Calculated properties

monoclinic AsFCl2 in Cm, No. 8 was studied in HSE06+BSE, where its lowest direct exciton binding energy equals 1.018 eV, its energy of the lowest optically active exciton equals 3.753 eV and its n_BSE(589 nm) equals 1.994. amorphous Ta69Si31 oxide was studied in r2SCAN+rVV10 (remark: a learned potential made the glass; this method failed its lab check; its conductivities tend to be low), where its kAF (T = 600 K) equals 0.776 W/(m·K). A neutral vacant Cu site (Va_Cu) in luzonite (Cu3AsS4) (site 2a at 0 0 0, Cu-rich) was studied in r2SCAN meta-GGA, where its defect formation enthalpy ΔHf equals 0.61 eV. rhombohedral Cu2Ni3Ge2 in R-3m, No. 166 was studied in r2SCAN meta-GGA, where its perceptual lightness L* equals 77, its a* value equals -4, its colour coordinate b* equals 6 and its CIELAB chroma C* equals 7. hexagonal AlInO3 in P6_3/mmc, No. 194 (gap: HSE06, wavelength: 589, thickness: 500) was studied in r2SCAN with independent particles and HSE06's gap, where absorption reaches 1 per μm (remark: by direct transitions alone, 0.34 eV above the indirect gap), where its photon energy at which the absorption coefficient reaches 1 μm⁻¹ equals 4.40 eV. vacancy-ordered double perovskite PdK2Cl6 in Fm-3m, No. 225 was studied in r2SCAN meta-GGA, where its ΔE_hull equals 0.0 meV/atom, its crystal binding energy relative to isolated atoms equals 2.91 eV/atom and its crystal density equals 2.84 g/cm³. monoclinic CuAgAs2O6 in C2/c, No. 15 was studied in r2SCAN shifted to the HSE06 gap, where its static refractive index n(0) equals 2.10, its ε∞ equals 4.40, its n(589 nm) equals 2.06, its Δn(λ → ∞) equals 0.143, its birefringence at a wavelength of 589 nm equals 0.245 and its energy at which direct absorption first reaches 1 per micrometre equals 1.38 eV. Within r2SCAN+rVV10, monoclinic Sn2AgYSe4 in P2/m, No. 10 is found to have a m*_DOS (electrons) of 0.72 m0, an effective density of states at the conduction band edge at 300 K of 1.5e+19 cm^-3, a ΔE to next CB of 0.32 eV, a mh of 0.35 m0, a density of states effective mass of holes of 0.85 m0 and a VB effective density of states at 300 K of 2e+19 cm^-3. Within PBEsol+DMFT, tetragonal Pt6CrV in P4/mmm, No. 123 (+1.5% biaxial strain in the (001) plane, other dimensions held) is found to have a largest lasting magnetic moment of any d shell in the paramagnetic regime of 4.011 μ_B and a largest instantaneous d-shell magnetic moment of 4.151 μ_B. Within r2SCAN meta-GGA, the (001) surface of orthorhombic PdMg4Sr in Pmma, No. 51 (terminated by Sr over 2 Mg) is found to have a surface formation energy of 0.68 J m-2. Within r2SCAN+rVV10, hexagonal Fe3GeTe2 in P6_3/mmc, No. 194 is found to have a Fe 3d orbital occupancy per atom of 6.8, a barycentre of the filled part of the Fe 3d band referenced to the Fermi energy of -2.69 eV, a Ge 4s orbital occupancy per atom of 1.5, a barycentre of the filled part of the Ge 4s band referenced to the Fermi energy of -9.76 eV, a Ge 4p orbital occupancy per atom of 3.0 and a barycentre of the filled part of the Ge 4p band referenced to the Fermi energy of -4.54 eV. Within r2SCAN meta-GGA, tetragonal TiHfGe in P4/nmm, No. 129 (+1% biaxial strain in the (110) plane) is found to have a cell volume per atom of 17.9 Å3/atom. monoclinic Y6N5 in C2/m, No. 12 was studied in r2SCAN meta-GGA, where its shear modulus μ equals 102 GPa, its Young's modulus equals 246 GPa, its Poisson's ratio σ equals 0.20, its crystal density equals 5.61 g/cm³, its bulk modulus of elasticity equals 138 GPa and its elastic anisotropy (universal index) equals 0.01. Within r2SCAN meta-GGA, monoclinic RbSiH2 in C2, No. 5 (-1% biaxial strain in the (100) plane) is found to have a static dielectric constant κ of 5.4. hexagonal BI3 in P6_3/m, No. 176 was studied in r2SCAN+rVV10, where its average Bader volume per B atom equals 10.8 Å^3 and its average Bader volume per I atom equals 47.0 Å^3. triclinic In2Cd3HgAs2S4 in P1, No. 1 was studied in HSEsol, where its computed lowest direct bandgap equals 1.25 eV, its computed band gap with SOC equals 1.20 eV, its crystal density equals 5.62 g/cm³ and its energy above the convex hull of competing phases equals 41 meV/atom. Bi6MgO4(PO4)4 in P-1 was studied in r2SCAN meta-GGA, where its formation energy per atom equals -2.03 eV/atom. Electrons in BaZnP2O7 in P-1 was studied in HSE06 with spin–orbit coupling, where its maximum PF/τ at 300 K equals 3.0 ×10¹⁰ W/(m K² s), its maximum PF/τ at 600 K equals 8.3 ×10¹⁰ W/(m K² s) and its maximum PF/τ at 900 K equals 15 ×10¹⁰ W/(m K² s). Within r2SCAN+rVV10, buckhornite (AuBiPb2Te2S3) is found to have a perceptual lightness L* of 71, an a* value of 0.00, a colour coordinate b* of -6 and a CIELAB chroma C* of 6. Within r2SCAN meta-GGA, the (112) surface of tetragonal Fe3MnV4 in P4/mmm, No. 123 is found to have a surface formation energy of 2.83 J m-2. trigonal Tc2AcO8I in P-3m1, No. 164 was studied in r2SCAN meta-GGA, where its mean atoms-in-molecules (AIM) charge on Ac equals 2.40 e, its mean atoms-in-molecules (AIM) charge on Tc equals 2.64 e, its mean atoms-in-molecules (AIM) charge on O equals -0.88 e and its mean atoms-in-molecules (AIM) charge on I equals -0.62 e. orthorhombic CoCs2S2 in Ibam, No. 72 was studied in r2SCAN+rVV10 shifted to the HSE06 gap, where its a-axis refractive index at 589 nm equals 1.97, its index of refraction along b at a wavelength of 589 nm equals 1.97 and its index of refraction for c-polarized light (589 nm) equals 2.15. Within r2SCAN with HSE06 band edges, a Ga-on-In antisite defect (Ga_In) in triclinic ordered In0.5Ga1.5O3 in P-1, No. 2 is found to have a N_unpaired (q = +1) of 1 and a N_unpaired (q = 0) of 0.00. Within HSE06 with spin–orbit coupling, electrons in BaPtAs in P213 is found to have a 600 K Seebeck coefficient when doped to 1e+18 carriers per cubic centimeter of 13 uV/K, a 600 K Seebeck coefficient when doped to 1e+19 carriers per cubic centimeter of 13 uV/K, a 600 K Seebeck coefficient when doped to 1e+20 carriers per cubic centimeter of 8 uV/K and a 600 K Seebeck coefficient when doped to 1e+21 carriers per cubic centimeter of -38 uV/K. Within HSE06 hybrid DFT, rhombohedral GaTi2C in R3m, No. 160 is found to have an average DOS within approximately ±0.2 eV of the Fermi level of 0.211 states/eV per atom, a mean carrier speed at the Fermi energy of 6.142 10⁵ m/s, a Voigt–Reuss–Hill shear modulus of 122.0 GPa, an E_VRH of 289.6 GPa, a single-crystal elastic constant C11 of 345.2 GPa and a single-crystal elastic constant C12 of 73.88 GPa. Cu8Au2Ge in C2/m was studied in r2SCAN meta-GGA, where its ρλ along the worst axis equals 15.1 ×10⁻¹⁶ Ω m². Within r2SCAN+rVV10, HfGeTe4 in Cmc21 (at 600 K) is found to have a median group velocity of heat-carrying phonons along the direction of highest thermal conductivity of 1.4 km/s and a median phonon lifetime (heat-carrying modes, κ_max direction) of 10 ps. orthorhombic VP3O9 in P2_12_12_1, No. 19 was studied in r2SCAN+U shifted to the HSE06 gap, where its energy at which direct absorption first reaches 1 per micrometre equals 3.56 eV, its computed excess of the optical onset over the energy gap equals 0.08 eV, its energy at which direct absorption first reaches 10 per micrometre equals 5.57 eV, its direct optical absorption coefficient α at λ = 589 nm equals 0.00 per μm and its limiting efficiency of a 0.5-micrometre-thick solar cell based on the direct absorption spectrum equals 0.8 %. Within r2SCAN meta-GGA, hexagonal ZrPt2Ba3O9 in P6_3/mmc, No. 194 (at 600 K) is found to have a frequency at 50% cumulative lattice thermal conductivity of 57 cm^-1 and a frequency at 90% cumulative lattice thermal conductivity of 296 cm^-1. cubic bismuth germanate (110) on cubic lanthanum aluminate (110) was studied in r2SCAN+rVV10, where its W_sep equals 1.44 J m-2, its shortest nearest-neighbour distance across the interface equals 1.85 Å and its interface dipole equals -0.70 eV. Within DFT-LDA, trigonal Ir4S3OCl4 in P3m1, No. 156 is found to have a computed Eg of 1.08 eV. Within HSE06 hybrid DFT, MnFe6Al5 in Cmmm is found to have a computed Eg of 0.00 eV.